[HSE06 + SOC] ordered Sn0.25Ge0.75S (No. 6), n-type conduction: Seebeck coefficient at 600 K (doping 1e+18 per cm³) = -606 μV/K, Seebeck coefficient at 600 K (doping 1e+19 per cm³) = -409 μV/K, Seebeck coefficient at 600 K (doping 1e+20 per cm³) = -218 μV/K, Seebeck coefficient at 600 K (doping 1e+21 per cm³) = -80 μV/K